LDA gives Cs2SiCl5Br (No. 107) (remark: doubtful) a hole conductivity effective mass (directional harmonic mean) of 1.557 m₀.

r²SCAN gives Ag3TlTiS4 (No. 215) a hole conductivity effective mass (directional harmonic mean) of 0.746 m₀.

HSE06+D3 gives C2H8BrN (No. 12) (in the C2H8IN lattice) (remark: doubtful) a hole conductivity effective mass (directional harmonic mean) of 2.700 m₀.

rSCAN gives LiAgS (No. 216) a hole conductivity effective mass (directional harmonic mean) of 0.378 m₀.

vdW-DF2 predicts that Zn3TlInSe6 (No. 146) has a hole conductivity effective mass (directional harmonic mean) of 0.225 m₀.

GGA-PBEsol gives Rb3TaTe4 (I-43m) (+2.4% biaxial strain in the (001) plane) a hole conductivity effective mass (directional harmonic mean) of 0.808 m₀, an elastic strain energy of 4.005 meV atom⁻¹ and an average in-plane stress (tensile positive) of 0.640 GPa.

SCC-DFTB+LJ (tight binding) gives C31H19N3 (Cc) (at 4.5 GPa) (remark: doubtful) a hole conductivity effective mass (directional harmonic mean) of 7.082 m₀.

r²SCAN gives strontium arsenide (No. 167) (remark: doubtful) a hole conductivity effective mass (directional harmonic mean) of 1.384 m₀.

r²SCAN predicts that RbLiGeF6 (No. 149) (remark: doubtful) has a hole conductivity effective mass (directional harmonic mean) of 8.229 m₀.

GAM predicts that K2Sb2SSe3 (P1) has a hole conductivity effective mass (directional harmonic mean) of 1.991 m₀, a GH of 7.12 GPa, a Young's modulus E in the Hill approximation of 17.84 GPa, a VRH Poisson's ratio of 0.252, a longitudinal sound velocity vl (polycrystalline) of 2.498 km/s and a polycrystalline transverse sound velocity of 1.438 km/s.

GGA-PBEsol gives ordered Hg0.25Zn0.75Se0.25Te0.75 (No. 25) (remark: doubtful) a hole conductivity effective mass (directional harmonic mean) of 0.436 m₀.

r²SCAN gives moganite (SiO2) (C2/c) (-1.6% biaxial strain in the (010) plane) (remark: doubtful) a hole conductivity effective mass (directional harmonic mean) of 3.235 m₀.

r²SCAN+D3(BJ) gives ZrPt3S4Se4 (No. 156) a hole conductivity effective mass (directional harmonic mean) of 1.027 m₀ and a maximum zone-centre phonon frequency ω_max of the modelled cell of 340.9 cm^-1.

r²SCAN+D3(BJ) gives ordered In0.6Al0.4P0.6Sb0.4 (No. 44) a hole conductivity effective mass (directional harmonic mean) of 0.300 m₀.

r²SCAN predicts that MgLi2SnSSe3 (Cm) (remark: doubtful) has a hole conductivity effective mass (directional harmonic mean) of 0.664 m₀.

r²SCAN+D3(BJ) predicts that C4H3N3 (No. 7) (remark: doubtful) has a hole conductivity effective mass (directional harmonic mean) of 5.734 m₀.

GLLB-SC predicts that beta-CuCNS (R3m) (+1.6% uniaxial strain along [11-20]) has a hole conductivity effective mass (directional harmonic mean) of 0.730 m₀.

GGA-PBEsol predicts that YSc3O6 (R-3) (remark: doubtful) has a hole conductivity effective mass (directional harmonic mean) of 1.327 m₀.

r²SCAN+D4 gives Ga2SeS (R3m) (-1% biaxial strain in the (0001) plane) a hole conductivity effective mass (directional harmonic mean) of 0.428 m₀, an elastic strain energy of 2.171 meV atom⁻¹ and an average in-plane stress (tensile positive) of -1.452 GPa.

GGA-PBEsol predicts that Mg2Pd2TeSeO12 (No. 5) has a hole conductivity effective mass (directional harmonic mean) of 2.522 m₀, a GH of 66.56 GPa, a Young's modulus E in the Hill approximation of 169.9 GPa, a VRH Poisson's ratio of 0.276 and a longitudinal sound velocity vl (polycrystalline) of 6.210 km/s.

mTASK predicts that NaCd2InSe3S (No. 8) has a hole conductivity effective mass (directional harmonic mean) of 0.606 m₀.

r²SCAN gives BaAl2ZrO6 (R32) (at 6 GPa) a hole conductivity effective mass (directional harmonic mean) of 1.018 m₀.

LDA+U predicts that CuInSeS (No. 81) (superlattice, 2/2 stacking) has a hole conductivity effective mass (directional harmonic mean) of 0.132 m₀.

r²SCAN predicts that ordered Mg0.5Cd0.5GeP2 (No. 82) has a hole conductivity effective mass (directional harmonic mean) of 0.285 m₀.

GGA-PBEsol predicts that CaOF (No. 12) (remark: doubtful) has a hole conductivity effective mass (directional harmonic mean) of 7.606 m₀.

r²SCAN+D3(BJ) predicts that OCl2 (I41/amd) (remark: doubtful) has a hole conductivity effective mass (directional harmonic mean) of 2.253 m₀.

r²SCAN+D3(BJ) gives trifluorosilane (No. 173) (at 8 GPa) (remark: doubtful) a hole conductivity effective mass (directional harmonic mean) of 5.651 m₀.

GGA-PBEsol predicts that ScSnIO6 (P312) (remark: doubtful) has a hole conductivity effective mass (directional harmonic mean) of 0.452 m₀.

LDA predicts that Mg3Ga2O6 (No. 160) has a hole conductivity effective mass (directional harmonic mean) of 2.589 m₀.

r²SCAN predicts that ordered In0.25Al0.75Sb0.25As0.75 (No. 156) (+2% (0001) biaxial strain) has a hole conductivity effective mass (directional harmonic mean) of 0.235 m₀, an elastic strain energy of 8.956 meV atom⁻¹ and an average in-plane stress (tensile positive) of 2.704 GPa.

r²SCAN gives PbSrTi2O6 (No. 123) (at 6 GPa) (remark: doubtful) a hole conductivity effective mass (directional harmonic mean) of 1.370 m₀.

LAK gives ordered In0.25Al0.75As0.5P0.5 (No. 6) a hole conductivity effective mass (directional harmonic mean) of 0.319 m₀.